Computed values

Zr2WRu5B2 (P4/mbm) by DFT-r2SCAN → R at λ = 450 nm 56 %, R at λ = 550 nm 56 %, R at λ = 633 nm 59 %, R at λ = 650 nm 59 %
strontium azide (Fddd) by r2SCAN+rVV10 → highest AO figure of merit for longitudinal acoustic waves 14.37 10⁻¹⁵ s³/kg, highest value of the Brillouin figure n⁷p²/(ρv) 721 10⁻⁹ m² s/kg, dn_avg/dP 13.50 10⁻³ per GPa, highest photoelastic stress coefficient 25.45 per TPa
Hf6NiGe2 (P-62m) by DFT-r2SCAN → bandwidth of hyperbolic dispersion 0.00 eV, average imaginary part of the interband relative permittivity (800–2500 nm) 32
Ga2AlAs2Sb (P3m1) by GAM → lowest zone-center optical phonon frequency (negative if imaginary) 31.62 cm^-1